When ordered W$_{0.5}$Mo$_{1.5}$Ta [No. 35] is calculated with DFT (r2SCAN), the volume of the unit cell (12 atoms) is 196.9 Å³ and the volume per atom is 16.40 Å³. When silver thiophosphate [No. 31] is calculated with DFT (r2SCAN), the unit cell volume is 340.9 Å³ and the number of formula units Z is 2.